We ran r²SCAN+U on Na2CoGeO4 in Pmn21 and found that its critical temperature for antiferromagnetic order is 2.3 K, its mean-field critical temperature is 5.2 K, its TCW is -4.5 K, its spin-wave bandwidth is 0.96 meV, its maximum magnon velocity is 0.79 km/s and its lowest magnon propagation speed is 0.15 km/s. As measured, Na2CoGeO4 (Pc) has a Néel temperature of 4 K. We ran r²SCAN+U on Ra2CoF6 in I4/mmm and found that its critical temperature for antiferromagnetic order is 51 K, its mean-field critical temperature is 123 K, its TCW is -126 K, its spin-wave bandwidth is 21 meV and its maximum magnon velocity is 9.5 km/s. When TiCrGe in I4/mmm is calculated with r²SCAN (remark: The state that began with all its spins parallel has moments of quite other sizes, and lies 281 meV per spin above this order in r2SCAN, which is far less than in the model. So its spins don't follow the model, and none of these values can be relied on), the critical temperature for antiferromagnetic order is 1810 K, the mean-field critical temperature is 2810 K, the TCW is -2390 K, the spin-wave bandwidth is 563 meV, the maximum magnon velocity is 150 km/s and the lowest magnon propagation speed is 120 km/s. When PbFe2I8 in C2/m is calculated with r²SCAN+U+rVV10, the critical temperature for antiferromagnetic order is 39 K, the mean-field critical temperature is 70 K, the TCW is -109 K, the spin-wave bandwidth is 8.9 meV, the maximum magnon velocity is 4.6 km/s and the lowest magnon propagation speed is 0.99 km/s. We ran r²SCAN+U+rVV10 on MgCoCl4·8H2O in P-1 and found that its critical temperature for antiferromagnetic order is 2.1 K, its mean-field critical temperature is 4.4 K, its TCW is -4.6 K, its spin-wave bandwidth is 0.78 meV, its maximum magnon velocity is 0.66 km/s and its lowest magnon propagation speed is 0.21 km/s. We ran r²SCAN on Cr2Rh3 in I4/mmm and found that its critical temperature for antiferromagnetic order is 842 K, its mean-field critical temperature is 1420 K, its TCW is -1070 K, its spin-wave bandwidth is 381 meV and its maximum magnon velocity is 96 km/s. We ran r²SCAN+U on NiZrF6 in R-3 and found that its critical temperature for antiferromagnetic order is 3.6 K, its mean-field critical temperature is 4.8 K, its TCW is -5.9 K, its spin-wave bandwidth is 1.4 meV and its maximum magnon velocity is 0.92 km/s. When CoSeO3·2H2O in P21/c is calculated with r²SCAN+U, the critical temperature for antiferromagnetic order is 6.6 K, the mean-field critical temperature is 22 K, the TCW is -5.7 K, the spin-wave bandwidth is 6.3 meV and the maximum magnon velocity is 2.0 km/s. When SrLaMnTaO6 in Pc is calculated with r²SCAN+U, the critical temperature for antiferromagnetic order is 6.9 K, the mean-field critical temperature is 12 K and the TCW is -27 K. When BaSr2VF8 in P2/m is calculated with r²SCAN+U, the critical temperature for antiferromagnetic order is 0.50 K, the mean-field critical temperature is 2.6 K, the TCW is -2.6 K, the spin-wave bandwidth is 0.45 meV, the maximum magnon velocity is 0.29 km/s and the lowest magnon propagation speed is 0.04 km/s. When Ca2TiTaO6 in C2/m is calculated with r²SCAN+U, the critical temperature for antiferromagnetic order is 21 K, the mean-field critical temperature is 58 K, the TCW is -76 K, the spin-wave bandwidth is 30 meV and the maximum magnon velocity is 20 km/s. When Hf2Co2Si in Cmmm is calculated with r²SCAN, the critical temperature for antiferromagnetic order is 401 K, the mean-field critical temperature is 552 K and the TCW is 199 K. When AgPdO(PO4) in P-1 is calculated with r²SCAN, the critical temperature for antiferromagnetic order is 22 K, the mean-field critical temperature is 34 K, the TCW is -12 K, the spin-wave bandwidth is 12 meV, the maximum magnon velocity is 4.8 km/s and the lowest magnon propagation speed is 1.6 km/s. We ran r²SCAN on VO in Pmmn and found that its critical temperature for antiferromagnetic order is 768 K, its mean-field critical temperature is 1210 K, its TCW is -1820 K, its spin-wave bandwidth is 277 meV and its maximum magnon velocity is 75 km/s. When CuMgPt2O6 in Cmmm is calculated with r²SCAN+U, the critical temperature for antiferromagnetic order is 31 K, the mean-field critical temperature is 38 K, the TCW is 14 K, the spin-wave bandwidth is 35 meV, the maximum magnon velocity is 7.4 km/s and the lowest magnon propagation speed is 4.7 km/s. We ran r²SCAN+U on SrCr2SnO6 in R3 and found that its critical temperature for antiferromagnetic order is 61 K, its mean-field critical temperature is 94 K, its TCW is -63 K, its spin-wave bandwidth is 17 meV and its maximum magnon velocity is 4.6 km/s. We ran r²SCAN on BaRuTeO6 in P312 and found that its critical temperature for antiferromagnetic order is 49 K, its mean-field critical temperature is 75 K, its TCW is 67 K, its spin-wave bandwidth is 29 meV, its maximum magnon velocity is 2.5 km/s and its lowest magnon propagation speed is 0.85 km/s.